Calculated properties

Compound	Space group	System	Functional	Remark	Result
Sc2Pt3Si5	Ibam	-	r2SCAN	-	bare Drude plasma energy 2.62 eV; lowest of the three principal unscreened plasma energies 1.88 eV; lowest plasmon energy ħω_pl 19.11 eV; solar-weighted absorptance of an optically thick sample 47 %; T_vis of a 10 nm film 23 %; hyperbolic bandwidth 0.00 eV
LiTiNiAl	F-43m	-	r2SCAN	-	E above hull 0.0 meV per atom; cohesive energy E_c 4.11 eV atom⁻¹; ρ 4.55 g/cm3
melilite-type Dy2Be2GeO7	-	-	r2SCAN	-	EFG tensor eigenvalue V_zz for Be -0.45 ×10²¹ V/m²; η of the EFG at Be 0.68; abs(C_Q) for Be 0.574 MHz; Be NQR frequency ν_NQR (highest line) 0.308 MHz; EFG tensor eigenvalue V_zz for Ge -0.61 ×10²¹ V/m²; η of the EFG at Ge 0.00
K2S3O6	Pnma	-	r2SCAN	-	m_h* along b 2.2 m_e; hole effective mass along the c axis 27 m_e
SnGeTe2	R3m	interstitial H	r2SCAN+rVV10 with HSE06 band edges	-	(0/−) acceptor level above the valence band 0.01 eV; (0/−) acceptor level below the conduction band 0.27 eV
chalcopyrite BeSiN2	I-42d	point defect H_i	r2SCAN	-	binding energy (BE) of one additional H atom -3.49 eV; excess volume of the cell with one added H atom over the pristine cell 2.5 Å3; net cell magnetic moment change ΔM for one added H atom 1 μ_B
Hf2ZrRh	P4/mmm	-1.6% uniaxial strain along [110]	SG4	-	atomic volume 19.1 Å³ per atom
CuZnGaSe3	Cm	mobile holes (h⁺)	HSE06 + spin-orbit coupling	-	thermoelectric power (TEP) at room temperature with doping of 1e+18 per cubic centimetre 517 uV/K; thermoelectric power (TEP) at room temperature with doping of 1e+19 per cubic centimetre 323 uV/K; thermoelectric power (TEP) at room temperature with doping of 1e+20 per cubic centimetre 148 uV/K; thermoelectric power (TEP) at room temperature with doping of 1e+21 per cubic centimetre 30 uV/K
TiPt	P21/m	-	PBEsol	-	a 2.750 angstrom; unit-cell parameter b 4.555 angstrom; lattice parameter c 4.842 angstrom; ρ 13.33 g/cm3; ⟨d_NN⟩ 2.677 angstrom; angle β between the conventional lattice vectors a and c 93.28 degrees
Cs3Y3USe8	R-3m	-	r2SCAN+rVV10 shifted to the HSE06 gap	-	computed onset energy in excess of the band gap E_g 0.04 eV; E_onset (direct absorption, α = 10/μm) 4.17 eV; absorption coefficient at 589 nm from direct transitions 0.00 per μm; maximum theoretical PV efficiency for a 0.5-micrometer-thick absorber (direct absorption only) 11.0 %
CsTlTiTe3	C2/c	-	r2SCAN+rVV10	-	Bader partial charge averaged over Cs sites 0.78 e; Bader partial charge averaged over Tl sites 0.45 e; Bader partial charge averaged over Ti sites 1.52 e; Bader partial charge averaged over Te sites -0.92 e
ZrS	P4/nmm	-	r2SCAN+rVV10	-	formation energy from the elements -1.71 eV atom⁻¹
Cu2Mn(AsO4)2	P-1	-	r2SCAN+U	-	stiffness coefficient c24 3.0 GPa; stiffness coefficient c25 -3.9 GPa; stiffness coefficient c26 4.1 GPa; stiffness coefficient c34 30.4 GPa; stiffness coefficient c35 16.9 GPa; stiffness coefficient c36 3.8 GPa
HgV2O2F8	P-1	-	r2SCAN+rVV10	-	electron effective mass along a direction 16° from [100] 2.7 m_e; electron effective mass m_e* (19° off the b-axis) 4.8 m_e
Sr3WO6	P21/c	-	G₀W₀@r2SCAN	-	electron energy at the onset of rapid impact ionization from G0W0 9.62 eV; computed G₀W₀ QP energy gap taken as input to the ionization rates 5.21 eV; G0W0 onset energy for rapid impact ionization by hot holes 14.1 eV; G0W0 quasiparticle lifetime of electrons 15 eV above the conduction band minimum 1.26 fs
orthorhombic TiNiSi	-	-	r2SCAN + spin-orbit coupling	The undoped crystal's own electrons and holes change the coefficient by 10 μV/K or more up to 10²¹ per cm³ at 300 K, up to 10²¹ at 600 K and up to 10²¹ at 900 K, and the second set's often at heavier doping and lower temperature too. Those values, of which some even have their sign reversed, hang on the overlap, and on giving electrons and holes the same relaxation time. HSE06 gives these bands no gap	Seebeck coefficient S_c of the undoped material at room temperature -55 uV/K; Seebeck coefficient S_c of the undoped material at 600 K -58 uV/K; Seebeck coefficient S_c of the undoped material at 900 K -64 uV/K
BaOs(PO4)2	C2/m	-	r2SCAN	-	electron density-of-states effective mass 14 m_e; N_C (300 K) 1.3e+21 per cm³; energy offset of the next same-spin conduction band 0.01 eV; effective hole mass 6.5 m_e; valence band DOS mass 6.4 m_e; hole effective density of states (Nv) at room temperature 4e+20 per cm³
Li4TiSnN4	C2/m	-	PBEsol	-	formation energy from the elements -0.72 eV atom⁻¹
AgCdInS3	Cm	-	r2SCAN+rVV10 and r2SCAN	signs depend on the cell's orientation	piezoelectric strain coefficient d11 10.1 pC/N; piezoelectric strain coefficient d12 -3.7 pC/N; piezoelectric strain coefficient d13 -6.7 pC/N; piezoelectric strain coefficient d15 -7.0 pC/N; piezoelectric strain coefficient d24 10.4 pC/N; piezoelectric strain coefficient d26 -10.2 pC/N
orthorhombic Co2Si(001) on a cubic Bi12SiO20(110) substrate	-	-	r2SCAN+rVV10	this method failed a lab check: work of separation	ideal work of separation (W_sep) 1.75 J/m^2
Ta4Nb3W2	C2/m	-	r2SCAN	-	absorptive part of the interband relative permittivity at 3 eV 19; absorptive part of the interband relative permittivity at 5 eV 20
Ca2Cu3ZnGe4	P-4m2	-	r2SCAN	-	G 36.3 GPa; Young's modulus E 95.1 GPa; Poisson's ratio ν 0.31; ρ 5.92 g/cm3; bulk modulus 83.0 GPa; universal anisotropy 0.10
Zr2S	P-3m1	-	N12	-	atomic volume 19.6 Å³ per atom
La2Zr3Zn2	R3m	-	r2SCAN	-	La 5d PDOS per atom integrated over occupied states 2.7; La 5d-band center vs. E_F (occupied states) -1.57 eV; La 4f PDOS per atom integrated over occupied states 0.2; La 4f-band center vs. E_F (occupied states) -0.90 eV; Zr 4d PDOS per atom integrated over occupied states 3.1; Zr 4d-band center vs. E_F (occupied states) -1.24 eV
ordered Ge0.4375Si0.5625	P1	mobile holes (h⁺)	HSE06 + spin-orbit coupling	-	thermoelectric power (TEP) at 900 K with doping of 1e+18 per cubic centimetre 577 uV/K; thermoelectric power (TEP) at 900 K with doping of 1e+19 per cubic centimetre 426 uV/K; thermoelectric power (TEP) at 900 K with doping of 1e+20 per cubic centimetre 239 uV/K; thermoelectric power (TEP) at 900 K with doping of 1e+21 per cubic centimetre 82 uV/K
3C-GeC	-	-	HSE06	-	computed band gap 2.39 eV
Fr2AgAs	Cmcm	-	r2SCAN+rVV10	-	m_h* along a 0.64 m_e; hole effective mass along the c axis 1.9 m_e; m_h* along b 2.3 m_e
Ru2Pt4CoCu	C222	-	TM	doubtful: it includes the strain energy of another functional's geometry	formation energy from the elements 0.05 eV atom⁻¹
SrCaZnBi2	Cmc21	at 300 K	r2SCAN+rVV10	-	κ_L ∥ a (within one 100 nm grain) 1.3 W/(m K); κ_L along b in a single 100 nm grain 0.90 W/(m K); grain-interior phonon thermal conductivity parallel to c at 100 nm grain size 0.81 W/(m K)
AgNiScF6	P-31c	-	r2SCAN+U	-	atomic volume 14.2 Å³ per atom
ScCrRh4Ga2	P4/mmm	-	r2SCAN + spin-orbit coupling	-	local orbital moment on Rh for spin quantisation along the c axis 0.010 μ_B; Rh orbital moment for magnetization along the a axis 0.003 μ_B
TlIBr	I4/mmm	-	r2SCAN+rVV10	-	electron density-of-states effective mass 0.97 m_e; N_C (300 K) 2.4e+19 per cm³; energy separation to the next conduction band 2.05 eV; effective hole mass 2.3 m_e; valence band DOS mass 8.1 m_e; hole effective density of states (Nv) at room temperature 5.8e+20 per cm³